PBE gives SnSi2O6 (space group C2) a cell volume (18 atoms) of 267.4 Å³ and a volume per atom of 14.85 Å³.
LDA gives Mg$_3$STe$_2$ (space group Imm2) a unit cell volume (12 atoms) of 342.0 Å³.
LDA predicts that ordered W$_{0.5}$Mo$_{0.5}$O$_3$ (space group P4/mmm) has a conventional cell volume (8 atoms) of 108.1 Å³ and a volume per atom of 13.51 Å³.
PET-OMat-S (machine-learned potential) gives Ti$_5$Ir$_4$Al (space group P4/mmm) a unit-cell volume of 153.6 Å³ and a number of formula units Z of 1.